Calculated properties

GeIn₂Te₄ in R3m
functional: LDA
conventional cell volume (hexagonal axes, 21 atoms): 597.8 Å³